1. CsLiGaF5 (C2/c): the Bethe-Salpeter equation for an X-ray absorption spectrum (on r2SCAN's bands) BSE absorption cross-section at the first Li K-edge peak 8.20 Mb